{"compound": "Tl2MgSiTe4", "space_group": "I-42m", "method": "AMSET without the carriers' screening of phonons (r2SCAN's bands fitted to HSE06's, with spin-orbit coupling)", "ratio of POP to total scattering rate for holes in the pristine crystal at T = 900 K [%]": 96, "best-to-worst-axis S²σ ratio at 900 K from AMSET, at the hole concentration that maximises the best-axis S²σ": 1.4, "AMSET best-axis power factor S²σ at optimal hole doping at 900 K [μW/(cm K²)]": 4.3, "AMSET-predicted p-type electrical conductivity at a carrier density of 10¹⁹ cm⁻³ and T = 900 K [S/cm]": 5, "μ_h (p = 10¹⁹ cm⁻³, 900 K, AMSET) [cm²/Vs]": 3}